{"compound": "SnCdCu2Te2Se2", "space_group": "Fmm2, #42", "method": "HSE06 with spin–orbit coupling", "electron effective mass along the lightest direction [mₑ]": 0.12, "maximum electron effective mass m*e,max over all directions [mₑ]": 0.13, "DOS effective mass md* of the conduction band [mₑ]": 0.11, "effective density of states in the conduction band at 300 K [cm⁻³]": 9.5e+17, "valence-band hole effective mass [mₑ]": 0.36, "smallest eigenvalue of the hole effective mass tensor [mₑ]": 0.18}
{"compound": "Cu2HgSnTe2Se2", "space_group": "C2", "method": "HSE06 with spin–orbit coupling", "electron effective mass along the lightest direction [mₑ]": 0.055, "maximum electron effective mass m*e,max over all directions [mₑ]": 0.069, "DOS effective mass md* of the conduction band [mₑ]": 0.049, "effective density of states in the conduction band at 300 K [cm⁻³]": 2.8e+17, "valence-band hole effective mass [mₑ]": 0.57, "smallest eigenvalue of the hole effective mass tensor [mₑ]": 0.44}
{"compound": "CuTa2O6 (copper(II) tantalate)", "space_group": "P4_2/mnm, #136", "method": "hybrid DFT (HSE06)", "electron effective mass along the lightest direction [mₑ]": 0.96, "maximum electron effective mass m*e,max over all directions [mₑ]": 5.2, "DOS effective mass md* of the conduction band [mₑ]": 1.9, "effective density of states in the conduction band at 300 K [cm⁻³]": 6.7e+19, "valence-band hole effective mass [mₑ]": 1.4, "smallest eigenvalue of the hole effective mass tensor [mₑ]": 1.2}
{"compound": "ZrAl8C7", "space_group": "R-3m", "method": "HSE06 with spin–orbit coupling", "electron effective mass along the lightest direction [mₑ]": 0.29, "maximum electron effective mass m*e,max over all directions [mₑ]": 3.7, "DOS effective mass md* of the conduction band [mₑ]": 1.3, "effective density of states in the conduction band at 300 K [cm⁻³]": 3.9e+19, "valence-band hole effective mass [mₑ]": 1.7, "smallest eigenvalue of the hole effective mass tensor [mₑ]": 1.3}